Computed values

HfPoSe4 (#10) | r2SCAN+rVV10 | formation energy from the elements: -0.81 eV atom⁻¹
Hf2Ti3Bi (Fmmm) | r2SCAN | formation energy from the elements: -0.05 eV atom⁻¹
Ca2PdPt3Al4 (#115) | r2SCAN | formation energy from the elements: -1.05 eV atom⁻¹
PbCd2ZnSe4 (#1), P1-ordered, unlike-pair fraction 58% | PBEsol | formation energy from the elements: -0.49 eV atom⁻¹
Au2B (#194) | r2SCAN+SOC | formation energy from the elements: 0.49 eV atom⁻¹
Gd2ZrO5 (#62) | r2SCAN | formation energy from the elements: -3.70 eV atom⁻¹
In3GaAl2P6 (#25) | PET-OMAD-S (machine-learned potential) | formation energy from the elements: -0.34 eV atom⁻¹
Ba3Sr (P-6m2) | PBEsol | formation energy from the elements: 0.01 eV atom⁻¹